{"compound": "RuHfSb", "space_group": "P-62m, No. 189", "method": "r2SCAN", "unit cell volume (9 atoms) [Å³]": 167.0, "volume per atom [Å³]": 18.55}